- triclinic AlAuBr₃Cl in P1, No. 1: r²SCAN+rVV10 distance to the next valence band 0.77 eV
- rhombohedral AlH₆K₂Li (011̄2) in R3̄m, No. 166, top layer K, then H, from the bulk band edges: DFT-HSE06 surface ionization energy 3.88 eV
- orthorhombic AlB₃Ga₄Sb₈ in Pmm2, No. 25: DFT-PBEsol volume 24.3 Å³ per atom
- tetragonal GeSi₁₃Ta₃W₄ (112) in I4mm, No. 107: r²SCAN+rVV10 surface energy 2.68 J/m²
- tetragonal AgCoZr₂ in P4/mmm, No. 123: DFT-r2SCAN volume 18.3 Å³ per atom
- triclinic AgC₃N₂H₆S in P1̄, No. 2: r²SCAN+rVV10 hole density of states mass 5.6 m_e, effective density of valence states at 300 K 3.4e+20 per cm³, distance to the next valence band 0.12 eV
- orthorhombic Ag₂PSe₃ in P2₁2₁2₁, No. 19: r²SCAN shifted to the HSE06 gap refractive index at 589 nm (along a) 3.44, refractive index at 589 nm (along b) 3.46, refractive index at 589 nm (along c) 3.19
- LaAu2Al3 in P6/mmm: DFT-r2SCAN elastic constant (C11) 164 GPa, elastic constant (C12) 67.0 GPa, elastic constant (C13) 74.8 GPa, elastic constant (C33) 209 GPa, elastic constant (C44) 57.7 GPa